orthorhombic Cu₃Sn(001) on trigonal MgBe₂N₂(101̄1) was studied in r2SCAN+rVV10 (remark: this method failed a lab check: work of separation), where its work of interfacial separation equals 0.70 J/m2.
rhombohedral IrF₃(011̄2) on monoclinic TaON(100) was studied in r2SCAN+rVV10, where its work of interfacial separation equals 1.96 J/m2, its minimum distance across the interface d_min equals 2.02 Å and its potential step due to the interface dipole equals 1.39 eV.
cubic RbH(110) on cubic RbCl(100), coincidence cell 2 was studied in r2SCAN+rVV10, where its work of interfacial separation equals 0.282 J/m2, its minimum distance across the interface d_min equals 2.86 Å and its potential step due to the interface dipole equals 0.000333 eV.
cubic Pd(110) on cubic GaAs(110) was studied in r2SCAN+rVV10 (remark: this method failed a lab check: work of separation), where its work of interfacial separation equals 2.94 J/m2.
tetragonal TiAl₃(001) on monoclinic ZrMo₂O₈(001) was studied in r2SCAN+rVV10 (remark: this method failed a lab check: work of separation), where its work of interfacial separation equals 2.71 J/m2.
Within r2SCAN+rVV10, cubic InP(110) on tetragonal LaSF(001) is found to have a work of interfacial separation of 0.760 J/m2, a minimum distance across the interface d_min of 2.66 Å and a potential step due to the interface dipole of 0.303 eV.
tetragonal Sr₃Ti₂O₇(001) on cubic InP(100) was studied in r2SCAN+rVV10, where its work of interfacial separation equals 0.834 J/m2, its minimum distance across the interface d_min equals 2.14 Å and its potential step due to the interface dipole equals -2.94 eV.
Within r2SCAN+rVV10, cubic Ag(100) on rhombohedral Ca₂PI(101̄4), coincidence cell 2 (remark: this method failed a lab check: work of separation) is found to have a work of interfacial separation of 0.945 J/m2.
hexagonal Ta₂AlC(0001) on tetragonal BaSrTi₂O₆(100) [perovskite (110)] was studied in r2SCAN+rVV10 (remark: this method failed a lab check: work of separation), where its work of interfacial separation equals 2.23 J/m2.
hexagonal FeSn(0001) on cubic Cu(111) was studied in r2SCAN+rVV10, where its work of interfacial separation equals 3.26 J/m2, its minimum distance across the interface d_min equals 2.59 Å and its work function of FeSn minus that of Cu equals -0.232 eV.
Within r2SCAN+rVV10, Ag(001) on TaN-ended Ta2N(10−11) (ε-Fe2N structure) is found to have a work of separation (WoS) of 1.94 J/m2, a work of adhesion (lesser of the work of separation and twice the metal surface energy) of 1.94 J/m2, a contact angle of 60 ° and an interlayer distance at the interface of 2.11 Å.
Pm-3m LaPd3(110) on Fm-3m Ni(110) was studied in r2SCAN+rVV10, where its work of interfacial separation equals 3.45 J/m2, its minimum distance across the interface d_min equals 2.43 Å and its work function of LaPd₃ minus that of Ni equals -0.12 eV.